formula	symmetry	functional	result
C<sub>10</sub>H<sub>24</sub>N<sub>2</sub>O<sub>4</sub>	C2/m, #12	r2SCAN+rVV10	n(N 2p) per atom summed over filled states 3.9; centre of gravity of the occupied N 2p states with respect to the top of the valence band -6.91 eV
GaNi<sub>2</sub>Zn<sub>2</sub>	C2/m, #12	r²SCAN	n(Ga 4p) per atom summed over filled states 3.0; occupied Ga 4p band centre relative to E<sub>F</sub> -4.48 eV
K4GeSiSe6	P1	r2SCAN+rVV10	n(Se 4p) per atom summed over filled states 4.8; centre of gravity of the occupied Se 4p states with respect to the top of the valence band -1.49 eV
FeNi<sub>2</sub>S<sub>4</sub>	Imma, #74	r²SCAN	n(Ni 3d) per atom summed over filled states 8.6; occupied Ni 3d band centre relative to E<sub>F</sub> -2.48 eV; n(Fe 3d) per atom summed over filled states 6.6; occupied Fe 3d band centre relative to E<sub>F</sub> -2.51 eV; n(S 3p) per atom summed over filled states 4.5; occupied S 3p band centre relative to E<sub>F</sub> -4.49 eV
Ag<sub>2</sub>LiO<sub>4</sub>Pu	P2/m, #10	r2SCAN+U	n(Ag 4d) per atom summed over filled states 9.7; centre of gravity of the occupied Ag 4d states with respect to the top of the valence band -3.17 eV; n(Pu 6d) per atom summed over filled states 1.6; centre of gravity of the occupied Pu 6d states with respect to the top of the valence band -3.91 eV; n(Pu 5f) per atom summed over filled states 4.8; centre of gravity of the occupied Pu 5f states with respect to the top of the valence band -1.70 eV
MnPd7As2Te2	I4/mmm	r²SCAN	n(As 4p) per atom summed over filled states 3.4; occupied As 4p band centre relative to E<sub>F</sub> -3.82 eV; n(Te 5s) per atom summed over filled states 1.8; occupied Te 5s band centre relative to E<sub>F</sub> -11.61 eV; n(Te 5p) per atom summed over filled states 4.1; occupied Te 5p band centre relative to E<sub>F</sub> -3.41 eV
Au<sub>3</sub>InSn	P2<sub>1</sub>/m, #11	r²SCAN	n(Sn 5s) per atom summed over filled states 1.7; occupied Sn 5s band centre relative to E<sub>F</sub> -6.90 eV; n(Sn 5p) per atom summed over filled states 2.5; occupied Sn 5p band centre relative to E<sub>F</sub> -3.80 eV
C12H16N2O4	P-1	r2SCAN+rVV10	n(C 2p) per atom summed over filled states 2.7; centre of gravity of the occupied C 2p states with respect to the top of the valence band -5.56 eV; n(H 1s) per atom summed over filled states 0.7; centre of gravity of the occupied H 1s states with respect to the top of the valence band -5.78 eV; n(O 2p) per atom summed over filled states 4.3; centre of gravity of the occupied O 2p states with respect to the top of the valence band -4.42 eV
La<sub>2</sub>MgPt<sub>2</sub>	P4/mbm, #127	r²SCAN	n(La 5d) per atom summed over filled states 2.3; occupied La 5d band centre relative to E<sub>F</sub> -2.60 eV; n(La 4f) per atom summed over filled states 0.2; occupied La 4f band centre relative to E<sub>F</sub> -2.39 eV; n(Pt 5d) per atom summed over filled states 9.0; occupied Pt 5d band centre relative to E<sub>F</sub> -3.35 eV
AgO<sub>8</sub>S<sub>2</sub>Ti	C2/m, #12	r2SCAN+U	n(Ag 4d) per atom summed over filled states 10; centre of gravity of the occupied Ag 4d states with respect to the top of the valence band -1.73 eV; n(Ti 3d) per atom summed over filled states 2.1; centre of gravity of the occupied Ti 3d states with respect to the top of the valence band -3.23 eV; n(S 3p) per atom summed over filled states 1.2; centre of gravity of the occupied S 3p states with respect to the top of the valence band -8.26 eV
B<sub>6</sub>Ta<sub>2</sub>V	P6/mmm, #191	r²SCAN	n(Ta 5d) per atom summed over filled states 3.9; occupied Ta 5d band centre relative to E<sub>F</sub> -5.08 eV; n(V 3d) per atom summed over filled states 3.9; occupied V 3d band centre relative to E<sub>F</sub> -3.32 eV; n(B 2p) per atom summed over filled states 2.5; occupied B 2p band centre relative to E<sub>F</sub> -6.65 eV
C6H6CeNO8S	P-1	r2SCAN+rVV10	n(S 3p) per atom summed over filled states 1.2; centre of gravity of the occupied S 3p states with respect to the top of the valence band -9.13 eV
InSn<sub>2</sub>Y	P4/mmm, #123	r²SCAN	n(Sn 5s) per atom summed over filled states 1.5; occupied Sn 5s band centre relative to E<sub>F</sub> -7.18 eV; n(Sn 5p) per atom summed over filled states 2.5; occupied Sn 5p band centre relative to E<sub>F</sub> -3.15 eV
Br<sub>8</sub>PbTcTl<sub>2</sub>	P2/m, #10	r2SCAN+rVV10	n(Tl 6s) per atom summed over filled states 1.9; centre of gravity of the occupied Tl 6s states with respect to the top of the valence band -3.65 eV; n(Tl 6p) per atom summed over filled states 0.9; n(Pb 6s) per atom summed over filled states 2.0; centre of gravity of the occupied Pb 6s states with respect to the top of the valence band -6.92 eV; n(Pb 6p) per atom summed over filled states 1.4
Bi<sub>3</sub>O<sub>9</sub>SbTi	P2<sub>1</sub>, #4	r²SCAN	n(Sb 5s) per atom summed over filled states 0.7; centre of gravity of the occupied Sb 5s states with respect to the top of the valence band -7.90 eV; n(Sb 5p) per atom summed over filled states 1.0; centre of gravity of the occupied Sb 5p states with respect to the top of the valence band -4.74 eV; n(O 2p) per atom summed over filled states 5.0; centre of gravity of the occupied O 2p states with respect to the top of the valence band -2.38 eV
H<sub>3</sub>O<sub>8</sub>RbS<sub>2</sub>	P2<sub>1</sub>/c, #14	r²SCAN	n(O 2p) per atom summed over filled states 4.9; centre of gravity of the occupied O 2p states with respect to the top of the valence band -2.85 eV
C<sub>24</sub>H<sub>26</sub>Cl<sub>14</sub>N<sub>4</sub>Si	C2/m, #12	r2SCAN+rVV10	n(N 2p) per atom summed over filled states 3.6; centre of gravity of the occupied N 2p states with respect to the top of the valence band -5.61 eV; n(H 1s) per atom summed over filled states 0.7; centre of gravity of the occupied H 1s states with respect to the top of the valence band -5.77 eV; n(Si 3p) per atom summed over filled states 1.9; centre of gravity of the occupied Si 3p states with respect to the top of the valence band -4.18 eV
Ba4As2ICl	P2/m	r2SCAN+rVV10	n(I 5p) per atom summed over filled states 5.7; centre of gravity of the occupied I 5p states with respect to the top of the valence band -3.86 eV; n(Cl 3p) per atom summed over filled states 5.8; centre of gravity of the occupied Cl 3p states with respect to the top of the valence band -4.37 eV
Ba<sub>4</sub>Bi<sub>2</sub>O	I4mm, #107	r2SCAN+rVV10	n(O 2p) per atom summed over filled states 5.3; centre of gravity of the occupied O 2p states with respect to the top of the valence band -2.95 eV
CaCd<sub>2</sub>NpO<sub>6</sub>	R3, #146	r2SCAN+U	n(Cd 4d) per atom summed over filled states 9.9; centre of gravity of the occupied Cd 4d states with respect to the top of the valence band -6.41 eV; n(Np 6d) per atom summed over filled states 1.7; centre of gravity of the occupied Np 6d states with respect to the top of the valence band -3.15 eV; n(Np 5f) per atom summed over filled states 3.5; centre of gravity of the occupied Np 5f states with respect to the top of the valence band -1.19 eV
Ag2O(SO4)	C2/m	r²SCAN	n(Ag 4d) per atom summed over filled states 9.5; centre of gravity of the occupied Ag 4d states with respect to the top of the valence band -3.13 eV; n(S 3p) per atom summed over filled states 1.2; centre of gravity of the occupied S 3p states with respect to the top of the valence band -7.31 eV; n(O 2p) per atom summed over filled states 4.9; centre of gravity of the occupied O 2p states with respect to the top of the valence band -4.08 eV
Au<sub>4</sub>InSi<sub>3</sub>Sr<sub>2</sub>	P-4m2, #115	r²SCAN	n(Si 3p) per atom summed over filled states 3.3; occupied Si 3p band centre relative to E<sub>F</sub> -3.30 eV
Br<sub>8</sub>Cs<sub>2</sub>HgSn<sub>3</sub>	R3m, #160	r2SCAN+rVV10	n(Sn 5p) per atom summed over filled states 1.4; n(Br 4p) per atom summed over filled states 5.5; centre of gravity of the occupied Br 4p states with respect to the top of the valence band -2.21 eV
GeNiTa<sub>4</sub>	P4/mcc, #124	r²SCAN	n(Ta 5d) per atom summed over filled states 4.0; occupied Ta 5d band centre relative to E<sub>F</sub> -2.32 eV; n(Ni 3d) per atom summed over filled states 8.6; occupied Ni 3d band centre relative to E<sub>F</sub> -3.07 eV; n(Ge 4s) per atom summed over filled states 1.2; occupied Ge 4s band centre relative to E<sub>F</sub> -10.00 eV
InSe<sub>4</sub>Ta	C2/m, #12	r2SCAN+rVV10	n(In 5s) per atom summed over filled states 1.0; occupied In 5s band centre relative to E<sub>F</sub> -6.28 eV; n(In 5p) per atom summed over filled states 1.6; n(Ta 5d) per atom summed over filled states 3.5; n(Se 4p) per atom summed over filled states 4.4; occupied Se 4p band centre relative to E<sub>F</sub> -2.72 eV
Bi2SnO5	Pnma	r²SCAN	n(Sn 5p) per atom summed over filled states 0.9; centre of gravity of the occupied Sn 5p states with respect to the top of the valence band -4.51 eV; n(O 2p) per atom summed over filled states 5.0; centre of gravity of the occupied O 2p states with respect to the top of the valence band -2.85 eV
LaYAu2	P4/mmm	r²SCAN	n(La 5d) per atom summed over filled states 2.3; occupied La 5d band centre relative to E<sub>F</sub> -2.70 eV; n(La 4f) per atom summed over filled states 0.2; occupied La 4f band centre relative to E<sub>F</sub> -2.21 eV; n(Y 4d) per atom summed over filled states 2.0; occupied Y 4d band centre relative to E<sub>F</sub> -2.32 eV
calcium titanate-type Al<sub>2</sub>MgO<sub>4</sub>	-	r²SCAN	n(Al 3p) per atom summed over filled states 0.7; centre of gravity of the occupied Al 3p states with respect to the top of the valence band -4.21 eV; n(O 2p) per atom summed over filled states 5.3; centre of gravity of the occupied O 2p states with respect to the top of the valence band -2.74 eV
CaCuGe<sub>3</sub>Sr	Fmmm, #69	r²SCAN	n(Cu 3d) per atom summed over filled states 9.8; occupied Cu 3d band centre relative to E<sub>F</sub> -3.38 eV; n(Ge 4s) per atom summed over filled states 1.5; occupied Ge 4s band centre relative to E<sub>F</sub> -8.85 eV; n(Ge 4p) per atom summed over filled states 3.4; occupied Ge 4p band centre relative to E<sub>F</sub> -2.75 eV
CaCeH<sub>5</sub>	I4<sub>1</sub>md, #109	r²SCAN	n(Ce 5d) per atom summed over filled states 2.0; occupied Ce 5d band centre relative to E<sub>F</sub> -3.81 eV; n(Ce 4f) per atom summed over filled states 1.1; n(H 1s) per atom summed over filled states 1.3; occupied H 1s band centre relative to E<sub>F</sub> -3.79 eV
F<sub>3</sub>Li<sub>2</sub>Rb	I4/mmm, #139	r²SCAN	n(Rb 4p) per atom summed over filled states 5.9; centre of gravity of the occupied Rb 4p states with respect to the top of the valence band -7.11 eV; n(F 2p) per atom summed over filled states 5.8; centre of gravity of the occupied F 2p states with respect to the top of the valence band -1.01 eV
DyPPt	P-6m2, #187	r²SCAN	n(Dy 5d) per atom summed over filled states 2.1; occupied Dy 5d band centre relative to E<sub>F</sub> -3.22 eV; n(Pt 5d) per atom summed over filled states 8.9; occupied Pt 5d band centre relative to E<sub>F</sub> -4.05 eV; n(P 3p) per atom summed over filled states 3.8; occupied P 3p band centre relative to E<sub>F</sub> -4.15 eV